Calculated properties

1. MgNbNi6 (space group P4/mmm): DFT (r2SCAN) absorption of a small sphere in water (400 to 700 nm) 10 μm²/μm³, absorption of a small sphere in water (700 to 1350 nm) 2.4 μm²/μm³
2. Mo7Nb9 (space group Pm-3m, cubic): DFT (r2SCAN) absorption of a small sphere in water (400 to 700 nm) 11 μm²/μm³, absorption of a small sphere in water (700 to 1350 nm) 3.8 μm²/μm³
3. Pb3Zr5Te (space group P6_3/mcm, hexagonal): DFT (r2SCAN) absorption of a small sphere in water (400 to 700 nm) 12 μm²/μm³, absorption of a small sphere in water (700 to 1350 nm) 5.4 μm²/μm³
4. GaAuAg6 (space group P4/mmm, tetragonal): DFT (r2SCAN) absorption of a small sphere in water (400 to 700 nm) 30 μm²/μm³, absorption of a small sphere in water (700 to 1350 nm) 1.6 μm²/μm³
5. PbPdYb (space group P-62m, hexagonal): DFT (r2SCAN) absorption of a small sphere in water (400 to 700 nm) 18 μm²/μm³, absorption of a small sphere in water (700 to 1350 nm) 5.0 μm²/μm³
6. RuNiTi2 (space group P4/mmm, tetragonal): DFT (r2SCAN) absorption of a small sphere in water (400 to 700 nm) 8.4 μm²/μm³, absorption of a small sphere in water (700 to 1350 nm) 4.8 μm²/μm³
7. Y3In (space group I4/mmm): DFT (r2SCAN) absorption of a small sphere in water (400 to 700 nm) 23 μm²/μm³, absorption of a small sphere in water (700 to 1350 nm) 4.7 μm²/μm³
8. Sn2RhLa2 (space group C2/m, monoclinic): DFT (r2SCAN) absorption of a small sphere in water (400 to 700 nm) 16 μm²/μm³, absorption of a small sphere in water (700 to 1350 nm) 6.4 μm²/μm³
9. Ga4RuY (space group Pmma, orthorhombic): DFT (r2SCAN) absorption of a small sphere in water (400 to 700 nm) 12 μm²/μm³, absorption of a small sphere in water (700 to 1350 nm) 4.3 μm²/μm³
10. Zn3CuLa4 (space group P4/mmm, tetragonal): DFT (r2SCAN) absorption of a small sphere in water (400 to 700 nm) 21 μm²/μm³, absorption of a small sphere in water (700 to 1350 nm) 5.5 μm²/μm³
11. Zn5Cu (space group P-62m, hexagonal): DFT (r2SCAN) absorption of a small sphere in water (400 to 700 nm) 6.6 μm²/μm³, absorption of a small sphere in water (700 to 1350 nm) 5.1 μm²/μm³
12. Y3Pd2Zn3 (space group P-62m): DFT (r2SCAN) absorption of a small sphere in water (400 to 700 nm) 23 μm²/μm³, absorption of a small sphere in water (700 to 1350 nm) 4.7 μm²/μm³